| Crystal | Symmetry | Method | Spectrally averaged (400–700 nm) volume-normalised absorption of a small nanosphere in water [μm² per μm³] |
|---|---|---|---|
| cubic InNb3N4 | Pm-3m | r2SCAN meta-GGA | 41.1 |